KP<sub>2</sub>TeO<sub>8</sub> in No. 147 by r²SCAN → calculated band gap E<sub>g</sub> 0.38 eV
CoNi in R-3m by r2SCAN+rVV10 → calculated band gap E<sub>g</sub> 0.00 eV
orthorhombic ZnSnN2 in Pna21 by DD-RSH-CAM → calculated band gap E<sub>g</sub> 1.63 eV
PdTl2Br6 in Fm-3m by B1WC → calculated band gap E<sub>g</sub> 1.35 eV
zinc-blende BeS in F-43m by HSE06+D3 → calculated band gap E<sub>g</sub> 3.98 eV; vs measured: band gap = 5.5 eV
MgAlGaSnAs4 in I-4, at 3 GPa by HISS → calculated band gap E<sub>g</sub> 2.26 eV
NaBi<sub>4</sub>Cu<sub>3</sub>W<sub>8</sub>O<sub>32</sub> in No. 2 by HSE06 → calculated band gap E<sub>g</sub> 2.58 eV
Ba<sub>3</sub>Rh<sub>6</sub>Zn<sub>2</sub>Cd in No. 12 by HISS → calculated band gap E<sub>g</sub> 0.00 eV
KCdSbI<sub>5</sub>Br in No. 1 by optB88-vdW → calculated band gap E<sub>g</sub> 2.16 eV
ErZrCo2 in Fm-3m, -3% biaxial strain in the (110) plane by HSE06 → calculated band gap E<sub>g</sub> 0.00 eV
RuS in No. 129 by HSE06 → calculated band gap E<sub>g</sub> 0.00 eV
AgZn<sub>2</sub>GaS<sub>4</sub> in No. 39 by HSE06 → calculated band gap E<sub>g</sub> 1.89 eV